First-principles data

orthorhombic Ag2PtSr (Cmcm) by r²SCAN -> volume of the unit cell 353.0 Å³, number of atoms in the cell 16
YInSc2Te2 (P4mm) by PET-OMAD-S (machine-learned potential) -> volume of the unit cell (Z = 1) 152.4 Å³
elpasolite F6KRb2Sc (Fm-3m) by r²SCAN -> volume of the unit cell (Z = 4) 734.0 Å³
tetragonal GeK2MgS4 (I-42m) by MS-B86bl -> volume of the unit cell 413.6 Å³, number of formula units Z 2, volume per atom 25.85 Å³